First-principles data

Formula; Space group; Functional; Clamped-ion permittivity ε∞ computed with the r2SCAN functional
SnCs2I2Cl2; Fmm2; r2SCAN meta-GGA; 3.97
SnHgP2Se6; P-1; r2SCAN meta-GGA; 7.75
calcium tin nitride CaSnN2; R-3m; r2SCAN meta-GGA; 6.64
Zn(OH)I; Cc; r2SCAN meta-GGA; 3.35